In3Ga2Al2As7 (#160) by PET-OMat-S+D3(BJ) (machine-learned potential) -> volume of the conventional unit cell (hexagonal axes, Z = 3) 1060 Å³, volume per atom 25.25 Å³
Hf2Ge (#140) by SevenNet-l3i5 (machine-learned potential) -> volume of the conventional unit cell (Z = 4) 233.4 Å³
α-InI3O9 by SevenNet-0+D3(BJ) (machine-learned potential) -> volume of the conventional unit cell 415.3 Å³, number of atoms in the cell 26, volume per atom 15.97 Å³
Hf3CAs (Cmcm) by DFT (r2SCAN) -> volume of the conventional unit cell (Z = 4) 330.2 Å³, volume per atom 16.51 Å³